First-principles data

VFe₃Ni₄ intermetallic (I4/mmm); r2SCAN meta-GGA; nearest-neighbour spacing d(Fe–Fe) 2.50 Å; nearest-neighbour spacing d(Ni–Ni) 2.50 Å; minimum V–Fe interatomic distance 2.50 Å